DFT results

a search for surface states (r2SCAN+rVV10) run on monoclinic Mg₂ZnBeTe₄ in Pm, monoclinic (remark: may differ on a face or cut of like energy) finished: theoretical in-gap extent of unoccupied surface states below the bulk CBM = 0.00 eV, theoretical extension of filled surface states into the gap from the valence band edge = 0.00 eV, theoretical part of the energy gap E_g taken up by surface states = 0.00 eV